First-principles data

Al2WN4 (space group I-42d, No. 122) by r2SCAN meta-GGA -> magnetic moment 0.00 μB per formula unit
antifluorite Be2C by r2SCAN meta-GGA -> magnetic moment per formula unit 0.00 μB
CoGa2VTe6 (space group C2/m) by r²SCAN+rVV10 -> total spin moment per formula unit 0.00 μB
MnNiC2O6 (space group R-3) by DFT (PBE) -> total spin moment 3.0 μB/formula unit
LiI·H2O (space group Pmma, No. 51) by rev-vdW-DF2 -> total magnetic moment 0.00 μB/formula unit
Fe2AlGa3 (space group C2, No. 5) by r2SCAN meta-GGA (remark: another spin order may be lower) -> net moment per formula unit 3.42 μB
CdCoO2 (space group Pmmm, No. 47) by MS2 -> net magnetic moment 0.00 μB per formula unit
KInBi3P (space group Pnma) by r2SCAN meta-GGA -> magnetic moment 0.00 μB per formula unit
Mn3Br8 (space group R-3m, No. 166) by r²SCAN+rVV10 -> net moment 13.00 μB/formula unit
BiNi2GaO6 (space group R3, No. 146) by DFT-LDA (remark: other calculations of this phase find no net moment) -> net moment per formula unit 1.99 μB
Sc5CoAg4 (space group P4/mmm, No. 123) by DFT (PBEsol) -> magnetic moment 0.45 μB per formula unit
Ni15Au6Si (space group P3, No. 143) by r2SCAN meta-GGA (remark: the magnetic order is undecided) -> magnetic moment per formula unit 9.44 μB
Rb2Hg7S8 (space group P-3m1, No. 164) by r²SCAN+rVV10 -> magnetic moment 0.00 μB/formula unit
Sc5Ni2Sb (space group I4/mcm, No. 140) by r2SCAN meta-GGA (remark: the magnetic order is undecided) -> net magnetic moment 0.37 μB per formula unit
double perovskite Ba2NiMoO6 by DFT-LDA (remark: other calculations of this phase find no net moment) -> total magnetization per formula unit 2.0 μ_B
In3AlO6 (space group R-3) by r²SCAN+rVV10 -> magnetic moment 0.00 μB per formula unit